Simulation summary

Within r2SCAN, Mn4NiSiB2 (space group I4/mcm, tetragonal) is found to have a density of 6.62 g/cm³, an energy above competing phases of 98 meV/atom, a cohesive energy of 4.68 eV/atom and a states at Fermi level of 0.54 per eV per atom. Within r2SCAN, Sc3PS2 (space group Immm, orthorhombic) is found to have a lowest optical phonon at the zone centre (negative if imaginary) of 152.0 cm⁻¹. Within r2SCAN + SOC, electrons in InAsSe (space group Pnma) (remark: The undoped crystal's own electrons and holes change the coefficient by 10 μV/K or more up to 10¹⁸ per cm³ at 900 K, and the second set's often at heavier doping and lower temperature too. Those values hang on the gap, and on giving electrons and holes the same relaxation time. r2SCAN usually makes a gap too narrow. HSE06 gives these bands a gap of 1.22 eV) is found to have a Seebeck coefficient at 600 K (doping 1e+18 per cm³) of -469 μV/K, a Seebeck coefficient at 600 K (doping 1e+19 per cm³) of -275 μV/K and a Seebeck coefficient at 600 K (doping 1e+20 per cm³) of -112 μV/K. ZrPd5Ge (space group P4/mmm, tetragonal) was studied in r2SCAN, where its mean Bader charge (Zr) equals 1.84 e, its mean Bader charge (Pd) equals -0.45 e and its mean Bader charge (Ge) equals 0.43 e. Within r2SCAN+U, a substitutionally disordered alloy of Y2Mo1.25Ti0.75O7 (space group I41/a, tetragonal) is found to have a mean nearest neighbour distances (Mo–O) of 2.03 Å and a mean nearest neighbour distances (Ti–O) of 1.97 Å. AgZn2Ga8 (space group C2/m) was studied in r2SCAN, where its absorption of a small sphere in water (400 to 700 nm) equals 6.8 μm²/μm³ and its absorption of a small sphere in water (700 to 1350 nm) equals 2.4 μm²/μm³. Within r2SCAN+rVV10, P21212 As2SO6(001) on P42/mnm MnF2(101) is found to have a work of separation of 0.442 J/m², a shortest distance across of 2.24 Å and an interface dipole of -0.506 eV. Within r2SCAN+rVV10, Pb4HgBr8 (space group C2/m, monoclinic) is found to have a volume of 37 Å³/atom. Hf2Bi (space group I4/mmm, tetragonal) was studied in PBEsol, where its lowest optical phonon at the zone centre (negative if imaginary) equals 50.24 cm⁻¹. YLuAl2O6 (space group R-3) (on the lattice of YScAl2O6) was studied in DD-RSH-CAM, where its theoretical smallest direct gap equals 8.357 eV. Within r2SCAN, PbCl2-type ThS2 (space group Pnma) is found to have an electron Frohlich coupling of 1.51, an electron polaron binding of 52 meV, an electron polaron mass of 1.1 m_e, a hole Frohlich coupling of 1.29, a hole polaron binding of 44 meV and a hole polaron mass of 0.69 m_e. Within r2SCAN, RuOF2 (space group P21) is found to have a hole mass (along b) of 1.8 m_e and a hole mass (at 22° from [101]) of 11 m_e. Within r2SCAN + SOC, CaLaCuS3 (space group Pnma, orthorhombic) is found to have a r2SCAN gap with the coupling of 1.81 eV. Nd on Ca's site in Ca3TeO6 (space group P21/c) (site 4e at 0.23 0.05 0.74) was studied in r2SCAN with HSE06 band edges, where its unpaired electrons outside 4f shells (charge +1) equals 0.00, its unpaired electrons outside 4f shells (charge 0) equals 1 and its unpaired electrons outside 4f shells (charge -1) equals 0.00. Within LDA, Ca2Mg5Y (space group I4/mmm, tetragonal) (remark: doubtful: it includes the strain energy of another functional's geometry) is found to have an energy of formation of -0.1 eV/atom. HgCd2O3 (space group Imm2, orthorhombic) was studied in r2SCAN, where its density equals 7.81 g/cm³. When SiC (P63mc) is measured, the band gap is 3.3 eV (2H, indirect). wurtzite SiC was studied in an optimally tuned hybrid, where its theoretical band gap equals 3.5 eV. Within DD-RSH-CAM, N substituting for Te (NTe) in Cu2HgSiTe2S2 (space group C2, monoclinic) is found to have a transition level above valence band (0/-1) of 0.33 eV and a transition level below conduction band (0/-1) of 0.95 eV. Mg7Au2In (space group I4/mmm) was studied in r2SCAN, where its energy of formation equals -0.3 eV/atom. Within r2SCAN, Sc3Zr3N4 (space group C2/m) is found to have a volume of 14 Å³/atom. Bi2CuScS5 (space group Cmc21) was studied in r2SCAN + SOC (remark: The undoped crystal's own electrons and holes change the coefficient by 10 μV/K or more up to 10¹⁸ per cm³ at 600 K and up to 10¹⁹ at 900 K, and the second set's often at heavier doping and lower temperature too. Those values, of which some even have their sign reversed, hang on the gap, and on giving electrons and holes the same relaxation time. r2SCAN usually makes a gap too narrow), where its undoped conductivity over relaxation time (a, 600 K) equals 0.0080 ×10¹⁸ per Ω m s, its undoped conductivity over relaxation time (a, 900 K) equals 0.16 ×10¹⁸ per Ω m s, its undoped conductivity over relaxation time (b, 600 K) equals 0.0027 ×10¹⁸ per Ω m s, its undoped conductivity over relaxation time (b, 900 K) equals 0.055 ×10¹⁸ per Ω m s, its undoped conductivity over relaxation time (c, 600 K) equals 0.0028 ×10¹⁸ per Ω m s and its undoped conductivity over relaxation time (c, 900 K) equals 0.049 ×10¹⁸ per Ω m s. Within r2SCAN, PdTcF6 (space group R-3, rhombohedral) is found to have a field gradient Vzz (Tc) of -1.17 ×10²¹ V/m², a field gradient's asymmetry (Tc) of 0.00, a quadrupole coupling size (Tc) of 3.65 MHz, a highest NQR line (Tc) of 0.609 MHz, a field gradient Vzz (F) of 12.6 ×10²¹ V/m² and a field gradient's asymmetry (F) of 0.45. the (112) SrPd2As2 surface (space group I4/mmm, tetragonal) was studied in r2SCAN, where its surface energy equals 0.7 J/m2. Within r2SCAN+rVV10, Sr2In3Bi2 (space group C2/m, monoclinic) is found to have a permittivity at 633 nm (ε1) of -3.0 and a permittivity at 633 nm (ε2) of 20.